Crystal & Symmetry & Method & Result \\
\hline
W-Fe compound WFe₅ & F4̄3m & r2SCAN & distance between nearest iron atoms 2.36 Å; shortest W–Fe bond length 2.77 Å \\
LiBa₃SbO₆ & R3̄c & r2SCAN & shortest Sb–O bond length 2.01 Å; shortest Li–O bond length 2.34 Å; shortest Ba–O bond length 2.62 Å \\
Mg-Pd compound MgPd₃ & I4/mmm & r2SCAN & shortest Mg–Pd bond length 2.77 Å; distance between nearest palladium atoms 2.77 Å \\
La-Ni-Au compound La₄NiAu & P2₁/m & r2SCAN & shortest La–Ni bond length 2.84 Å; shortest La–Au bond length 3.04 Å \\
calcium gold germanide (CaAu₃Ge) & I4mm & r2SCAN & shortest Au–Ge bond length 2.43 Å; shortest Ca–Au bond length 3.32 Å \\
BaSiAs₃ & P1 & r2SCAN+rVV10 & shortest Si–As bond length 2.33 Å; shortest Ba–As bond length 3.27 Å \\
Ti-Ni-Pt-Ga compound TiNiPtGa & F4̄3m & r2SCAN & shortest Ni–Ga bond length 2.62 Å; shortest Ti–Ni bond length 2.62 Å; shortest Ti–Pt bond length 2.62 Å \\
LaCH & C2/m & r2SCAN & distance between nearest carbon atoms 1.30 Å; shortest La–H bond length 2.44 Å \\
C₄H₁₂Cu₃N₂₀ & P1̄ & r2SCAN+rVV10 & shortest N–H bond length 1.02 Å; shortest C–H bond length 1.09 Å; distance between nearest nitrogen atoms 1.14 Å; shortest Cu–N bond length 1.95 Å \\
Sc2Ni & Fd-3m & r2SCAN & shortest Sc–Ni bond length 2.62 Å \\
MgCu4Sb & F-43m & r2SCAN & distance between nearest copper atoms 2.48 Å; shortest Mg–Cu bond length 2.92 Å; shortest Cu–Sb bond length 2.93 Å \\
Nb4V2Si5 & Ibam & r2SCAN & shortest V–Si bond length 2.47 Å; distance between nearest silicon atoms 2.49 Å; shortest Nb–Si bond length 2.50 Å \\
Ba-Ir-Zn-Sn compound Ba₂IrZn₃Sn₄ & P4̄m2 & r2SCAN & shortest Ir–Sn bond length 2.70 Å; shortest Zn–Sn bond length 2.70 Å; shortest Ba–Ir bond length 3.58 Å \\
YPdPt4 & P-6m2 & r2SCAN & distance between nearest platinum atoms 2.64 Å; shortest Pd–Pt bond length 2.69 Å; shortest Y–Pd bond length 3.06 Å \\
vanadium telluride (V₅Te₈) & C2/m & r2SCAN+rVV10 & shortest V–Te bond length 2.64 Å \\
La-Mg-Pt-Al compound LaMgPt₂Al₂ & P3̄m1 & r2SCAN & shortest Pt–Al bond length 2.54 Å; shortest Mg–Al bond length 2.82 Å; shortest La–Pt bond length 3.31 Å \\